Simulation summary

formula & symmetry & functional & remark & result & expt. \\
\hline
Sc$_{5}$GeS$_{4}$ & I4/m, No. 87 & r2SCAN & - & energy above the convex hull 5 meV atom⁻¹; atomization energy per atom 5.49 eV/atom; total density of states (TDOS) at E$_{F}$ 0.41 per eV per atom; γ$_{band}$ 9.6 mJ/(mol K²); ρ 3.85 g/cm3 & - \\
CsCl-type EuTe & - & r2SCAN+rVV10 & - & energy above the convex hull 254 meV atom⁻¹; atomization energy per atom 4.17 eV/atom; total density of states (TDOS) at E$_{F}$ 0.23 per eV per atom; γ$_{band}$ 1.06 mJ/(mol K²); ρ 7.43 g/cm3; E$_{form}$ (SOC) -1.708 eV/atom & EuTe (Fm-3m): density = 6.461 g/cm³, formation enthalpy = -389.9 kJ/mol \\
BaCa$_{4}$Ag$_{2}$ & P2$_{1}$/m, No. 11 & r2SCAN & - & energy above the convex hull 47 meV atom⁻¹; atomization energy per atom 2.45 eV/atom; total density of states (TDOS) at E$_{F}$ 0.85 per eV per atom; γ$_{band}$ 14.07 mJ/(mol K²); ρ 3.41 g/cm3 & - \\
MgCrRh6 & P4/mmm & r2SCAN & - & energy above the convex hull 27 meV atom⁻¹; atomization energy per atom 4.91 eV/atom; total density of states (TDOS) at E$_{F}$ 1.00 per eV per atom; γ$_{band}$ 18.80 mJ/(mol K²); ρ 10.39 g/cm3 & - \\
Ca$_{3}$In$_{2}$Sn$_{3}$ & Cmcm, No. 63 & r2SCAN & - & energy above the convex hull 69 meV atom⁻¹; atomization energy per atom 3.15 eV/atom; total density of states (TDOS) at E$_{F}$ 0.53 per eV per atom; γ$_{band}$ 9.92 mJ/(mol K²); ρ 5.12 g/cm3; E$_{form}$ (SOC) -0.549 eV/atom & - \\
Y$_{2}$CrCoSi$_{2}$C & Cm, No. 8 & r2SCAN & - & energy above the convex hull 11 meV atom⁻¹; atomization energy per atom 5.40 eV/atom; total density of states (TDOS) at E$_{F}$ 0.40 per eV per atom; γ$_{band}$ 6.51 mJ/(mol K²); ρ 5.35 g/cm3 & - \\
Y$_{3}$Pt$_{2}$Ga$_{7}$ & Cmmm, No. 65 & r2SCAN & - & energy above the convex hull 32 meV atom⁻¹; atomization energy per atom 4.48 eV/atom; total density of states (TDOS) at E$_{F}$ 0.36 per eV per atom; γ$_{band}$ 10.2 mJ/(mol K²); ρ 8.18 g/cm3; E$_{form}$ (SOC) -0.845 eV/atom & - \\
Pd$_{6}$Pt$_{2}$Al & C2/m, No. 12 & r2SCAN & - & energy above the convex hull 39 meV atom⁻¹; atomization energy per atom 4.68 eV/atom; total density of states (TDOS) at E$_{F}$ 1.18 per eV per atom; γ$_{band}$ 25.11 mJ/(mol K²); ρ 13.15 g/cm3; E$_{form}$ (SOC) -0.289 eV/atom & - \\
VCrIr$_{3}$ & P$\bar{1}$, No. 2 & r2SCAN & - & energy above the convex hull 90 meV atom⁻¹; atomization energy per atom 6.26 eV/atom; total density of states (TDOS) at E$_{F}$ 0.67 per eV per atom; γ$_{band}$ 7.85 mJ/(mol K²); ρ 16.44 g/cm3; E$_{form}$ (SOC) -0.355 eV/atom & - \\
PdCu4Ga4 & I4/mmm & r2SCAN & - & energy above the convex hull 108 meV atom⁻¹; atomization energy per atom 3.58 eV/atom; total density of states (TDOS) at E$_{F}$ 0.25 per eV per atom; γ$_{band}$ 5.40 mJ/(mol K²); ρ 8.75 g/cm3 & - \\
LaPtP & P-6m2 & r2SCAN & - & energy above the convex hull 0.0 meV atom⁻¹; atomization energy per atom 5.88 eV/atom; total density of states (TDOS) at E$_{F}$ 0.40 per eV per atom; γ$_{band}$ 2.85 mJ/(mol K²); ρ 9.52 g/cm3; E$_{form}$ (SOC) -1.533 eV/atom & - \\
V$_{12}$CrSi$_{3}$ & Pmmm, No. 47 & r2SCAN & - & energy above the convex hull 15 meV atom⁻¹; atomization energy per atom 4.97 eV/atom; total density of states (TDOS) at E$_{F}$ 0.97 per eV per atom; γ$_{band}$ 36.6 mJ/(mol K²); ρ 6.06 g/cm3 & - \\
Ho$_{5}$Au$_{2}$Bi & I4/mcm, No. 140 & r2SCAN & 4f levels left out & energy above the convex hull 11 meV atom⁻¹; total density of states (TDOS) at E$_{F}$ 0.78 per eV per atom; γ$_{band}$ 14.72 mJ/(mol K²); ρ 11.26 g/cm3; E$_{form}$ (SOC) -0.816 eV/atom & - \\
Rb3Ce2CdS6 & C2/m & r2SCAN+rVV10 & - & energy above the convex hull 13 meV atom⁻¹; atomization energy per atom 4.32 eV/atom; total density of states (TDOS) at E$_{F}$ 0.89 per eV per atom; γ$_{band}$ 25.3 mJ/(mol K²); ρ 4.19 g/cm3 & - \\
ZrTi3Se8 & R-3m & r2SCAN+rVV10 & - & energy above the convex hull 26 meV atom⁻¹; atomization energy per atom 4.87 eV/atom; total density of states (TDOS) at E$_{F}$ 0.09 per eV per atom; γ$_{band}$ 2.6 mJ/(mol K²); ρ 5.07 g/cm3 & - \\
SrMg$_{9}$Cu$_{3}$ & C2/m, No. 12 & r2SCAN & - & energy above the convex hull 58 meV atom⁻¹; atomization energy per atom 2.26 eV/atom; total density of states (TDOS) at E$_{F}$ 0.45 per eV per atom; γ$_{band}$ 13.8 mJ/(mol K²); ρ 3.07 g/cm3 & - \\
Nb$_{3}$Ir$_{2}$In$_{3}$ & P$\bar{6}$2m, No. 189 & r2SCAN & - & energy above the convex hull 53 meV atom⁻¹; atomization energy per atom 5.42 eV/atom; total density of states (TDOS) at E$_{F}$ 0.53 per eV per atom; γ$_{band}$ 10.08 mJ/(mol K²); ρ 11.41 g/cm3; E$_{form}$ (SOC) -0.325 eV/atom & - \\
Ca$_{3}$Rh$_{2}$Bi$_{4}$ & C2/m, No. 12 & r2SCAN+rVV10 & - & energy above the convex hull 72 meV atom⁻¹; atomization energy per atom 3.80 eV/atom; total density of states (TDOS) at E$_{F}$ 0.43 per eV per atom; γ$_{band}$ 9.18 mJ/(mol K²); ρ 8.13 g/cm3; E$_{form}$ (SOC) -0.603 eV/atom & - \\
La$_{2}$MgRh$_{2}$ & Immm, No. 71 & r2SCAN & - & energy above the convex hull 57 meV atom⁻¹; atomization energy per atom 4.73 eV/atom; total density of states (TDOS) at E$_{F}$ 0.73 per eV per atom; γ$_{band}$ 8.60 mJ/(mol K²); ρ 7.30 g/cm3 & - \\
Ni$_{8}$SbAs$_{2}$ & C2/m, No. 12 & r2SCAN & - & energy above the convex hull 22 meV atom⁻¹; atomization energy per atom 4.30 eV/atom; total density of states (TDOS) at E$_{F}$ 0.44 per eV per atom; γ$_{band}$ 11.6 mJ/(mol K²); ρ 9.19 g/cm3; E$_{form}$ (SOC) -0.162 eV/atom & - \\
Tl5UTe4 & C2/m & r2SCAN+rVV10 & - & energy above the convex hull 32 meV atom⁻¹; atomization energy per atom 3.29 eV/atom; total density of states (TDOS) at E$_{F}$ 0.18 per eV per atom; γ$_{band}$ 4.3 mJ/(mol K²); ρ 8.55 g/cm3; E$_{form}$ (SOC) -0.454 eV/atom & - \\
Sc$_{5}$TiAl$_{3}$ & P6$_{3}$/mcm, No. 193 & r2SCAN & - & energy above the convex hull 18 meV atom⁻¹; atomization energy per atom 4.31 eV/atom; total density of states (TDOS) at E$_{F}$ 0.85 per eV per atom; γ$_{band}$ 18.00 mJ/(mol K²); ρ 3.17 g/cm3 & - \\
SrZn$_{2}$GeSi & I4mm, No. 107 & r2SCAN & - & energy above the convex hull 11 meV atom⁻¹; atomization energy per atom 3.05 eV/atom; total density of states (TDOS) at E$_{F}$ 0.15 per eV per atom; γ$_{band}$ 1.75 mJ/(mol K²); ρ 5.40 g/cm3 & - \\
Mg2Ni3Ge2 & R3m & r2SCAN & - & energy above the convex hull 63 meV atom⁻¹; atomization energy per atom 3.89 eV/atom; total density of states (TDOS) at E$_{F}$ 0.50 per eV per atom; γ$_{band}$ 8.26 mJ/(mol K²); ρ 6.33 g/cm3 & - \\